monoclinic Pd₂Ni₆GeSi₃ (space group Pm)
functional: SevenNet-l3i5 (machine-learned potential)
unit cell volume (12 atoms): 147.0 Å³

hexagonal Ti₃Mo₂GeC₄ (space group P6₃/mmc)
functional: PBEsol
unit cell volume (20 atoms): 221.2 Å³

In2Se7 (space group P21/c)
functional: r2SCAN+D4
unit cell volume (Z = 4): 1079 Å³
volume per atom: 29.96 Å³

YScZnNi (space group F-43m)
functional: r2SCAN
unit cell volume (16 atoms): 302.8 Å³
volume per atom: 18.92 Å³

orthorhombic Au₃PSe₄ (space group Pmn2₁)
functional: HSE06
unit cell volume (Z = 2): 410.8 Å³

orthorhombic Si₅C₇ (space group Amm2)
functional: LDA
unit cell volume (24 atoms): 295.0 Å³
volume per atom: 12.29 Å³

Tl2ThF6 (space group P-62m)
functional: r2SCAN+rVV10
unit cell volume (Z = 1): 153.5 Å³

rhombohedral CaGa₂B₂O₇ (space group R3̄c)
functional: r2SCAN
unit cell volume (hexagonal axes, Z = 6): 994.5 Å³

Cu8Al2Ge (space group C2/m)
functional: r2SCAN
unit cell volume: 269.7 Å³
number of atoms in the cell: 22

tetragonal Cd₄MnSe₄Te (space group I4̄)
functional: PBEsol
unit cell volume (Z = 2): 565.1 Å³
volume per atom: 28.26 Å³

tetragonal calcium carbide (space group I4/mmm)
functional: MACE-MPA-0 (a learned potential that was trained on PBE), at its own relaxed structure and not DFT's
unit cell volume (Z = 2): 98.16 Å³
volume per atom: 16.36 Å³

monoclinic Bi₂FeSnO₆ (space group P2₁/c)
functional: r2SCAN+U
unit cell volume: 260.8 Å³
number of atoms in the cell: 20
volume per atom: 13.04 Å³

NaIrS2 (space group P-3m1)
functional: r2SCAN
unit cell volume: 71.82 Å³
number of formula units Z: 1

rhombohedral Th₃O₅F₂ (space group R3̄m)
functional: r2SCAN
unit cell volume (hexagonal axes): 841.2 Å³
number of formula units Z: 6
volume per atom: 14.02 Å³

ScCo2Si2 (space group I4/mmm)
functional: r2SCAN
unit cell volume (Z = 2): 133.9 Å³

orthorhombic Ti₂AgAl₃ (space group Cmmm)
functional: r2SCAN
unit cell volume (12 atoms): 192.3 Å³
volume per atom: 16.03 Å³

InAl2BAs4 (space group P3m1)
functional: GFN1-xTB (tight binding)
unit cell volume: 164.3 Å³
number of formula units Z: 1

Li2Ge2O5 (space group P4/nmm)
functional: r2SCAN
unit cell volume: 185.9 Å³
number of formula units Z: 2

NaZnBi (space group P63mc)
functional: PET-OMat-S (machine-learned potential)
unit cell volume: 153.8 Å³
number of atoms in the cell: 6
volume per atom: 25.64 Å³

AuCr2SbO4 (space group C2/m)
functional: r2SCAN+U+rVV10
unit cell volume: 459.8 Å³
number of atoms in the cell: 32

rhombohedral Ni₃Cu₃Sn₂ (space group R3̄m)
functional: MACE-MPA-0 (machine-learned potential)
unit cell volume (hexagonal axes): 326.4 Å³
number of atoms in the cell: 24

cubic Y₂CuGa (space group Fm3̄m)
functional: PBEsol
unit cell volume: 340.4 Å³
number of formula units Z: 4

hexagonal AlBNSb (space group P6̄m2)
functional: PET-MAD-S 1.6+D3(BJ) (machine-learned potential)
unit cell volume: 67.81 Å³
number of formula units Z: 1

orthorhombic BaSrSnO₄ (space group Cmcm)
functional: PBEsol
unit cell volume: 434.9 Å³
number of formula units Z: 4